- Ba2WO5 (barium tungsten oxide) (space group Pnma, #62), neutral tungsten vacancy (V(W)), W-rich: r2SCAN meta-GGA unrelaxed formation energy E_f 18.91 eV, Δμ_tot 0.0 μB
- Sc3Mg4Al (space group Immm): GGA-PBEsol bulk modulus B0 52 GPa
- CaPtGeSi2 (space group I4mm, #107): PET-OMat-S (machine-learned potential) lowest zone-centre optic mode frequency (negative when imaginary) 94.98 cm^-1
- KNi(SeO4)2 (space group P-1, #2): r2SCAN+U density of states effective mass for electrons 17 m_e, conduction band effective density of states Nc at 300 K 1.8e+21 cm^-3, energy of the next same-spin conduction band above the lowest conduction band 1.83 eV, effective mass (holes) 3.3 m_e, hole DOS effective mass 5.0 m_e, effective density of states at the valence band edge at 300 K 2.8e+20 cm^-3
- Al5PAs4 (space group R3m, #160): GGA-PBEsol lowest zone-centre optic mode frequency (negative when imaginary) 51.83 cm^-1, lattice thermal conductivity at 300 K, averaged over x, y and z 47.19 W/m·K, phonon thermal conductivity perpendicular to the c-axis at 300 K 52.72 W/m·K, average κL at 300 K (isotopically pure) 47.19 W/m·K, mean long-wavelength refractive index 3.041
- intermetallic TiV2Ru (space group F-43m, #216), at 9 GPa: WC electronic DOS in a window of about ±0.2 eV centered on the Fermi energy 1.095 states/eV per atom, mean Fermi speed 3.949 10⁵ m/s
- Hf4CO (space group Imma): r2SCAN meta-GGA D_calc 13.08 g cm⁻³, mean nearest-neighbour (NN) spacing 2.216 Å, lattice parameter a 6.762 Å, cell parameter along the b axis 6.767 Å, c 8.232 Å, shortest interatomic distance involving Hf 2.213 Å
- intermetallic Rh4Ir3Cu (space group C2/m, #12): r2SCAN meta-GGA total DOS at the Fermi energy calculated with SOC 0.77 per eV per atom, spin-orbit-corrected cohesive energy E_coh 5.53 eV/atom
- CuBSe2 (110) covered by NbAs (001): r2SCAN+rVV10 shortest distance across the interface 2.32 Å
- ScGa7N8 (scandium gallium nitride) (space group Cm, #8), N 1s core level: HSE06 hybrid DFT binding energy below the valence band edge 394.22 eV
- Ca3W2N6 (space group I4/mmm): r2SCAN meta-GGA elastic stiffness constant C11 263 GPa, elastic stiffness constant C12 165 GPa, elastic stiffness constant C13 82.5 GPa, elastic stiffness constant C33 218 GPa, elastic stiffness constant C44 41.6 GPa, elastic stiffness constant C66 137 GPa
- Hf4CN3 (space group P4/mmm, #123): SevenNet-0 (machine-learned potential) (remark: without LO-TO splitting) highest Γ-point phonon frequency 572 cm^-1
- intermetallic Rh3Sn2Bi (space group P-62m, #189), (10-10) facet: r2SCAN meta-GGA surface formation energy 1.25 J/m²
- CsYTiS4 (cesium yttrium titanium sulfide) (space group P2_1/m, #11): r2SCAN+rVV10 Cs 5p electron count per atom (filled states) 6.0, occupied Cs 5p band centre relative to the VBM -7.39 eV, Y 4d electron count per atom (filled states) 1.7, Ti 3d electron count per atom (filled states) 2.7, S 3p electron count per atom (filled states) 4.7, occupied S 3p band centre relative to the VBM -1.71 eV
- intermetallic Ti3Ni3Pt2 (space group Pmmm, #47): r2SCAN meta-GGA bulk modulus B0 203 GPa
- GaAlSb2 (gallium aluminum antimonide) (space group P-4m2, #115), oxygen substituting for antimony (O(Sb)): HSE06 hybrid DFT transition level ε(+/-) measured from the VBM 0.73 eV, transition level ε(+/-) measured down from the CBM 0.36 eV
- Ruddlesden-Popper SrLa2Al2O7, (101) facet, AlO-terminated, with O beneath, from the bulk band edges: r2SCAN meta-GGA surface electron affinity 2.69 eV
- pyrophanite (manganese titanate), on the r2SCAN+U structure: r2SCAN0 calculated bandgap 4.72 eV
- ScGa3N4 (scandium gallium nitride) (space group Cm, #8): r2SCAN meta-GGA shear modulus 80 GPa, Young's modulus 208 GPa
- Ru2PdAl3 (space group P4/mmm): r2SCAN meta-GGA wavelength of the reflectance dip 640 nm, reflectivity at the bottom of the spectral dip 36 %
- TiN (100)/BaO (100) interface: r2SCAN+rVV10 with HSE06 band edges (remark: this method failed a lab check: a barrier's change between two metals on one substrate) n-type barrier height 0.0476 eV, p-type barrier height 3.18 eV
- intermetallic Co3PtNi2 (space group C2/m, #12), (110) facet, 9.7 Å film: GGA-PBEsol magnetization M 1.18 μB per atom
- intermetallic Mg2HfZr (space group P4mm, #99): r2SCAN meta-GGA Bader partial charge averaged over Mg sites 0.48 e, Bader partial charge averaged over Hf sites -0.97 e, Bader partial charge averaged over Zr sites 0.00 e
- LiCe2O3H (space group Immm, #71), (100) facet, 8.6 Å film: GGA-PBEsol magnetization M 0.25 μB per atom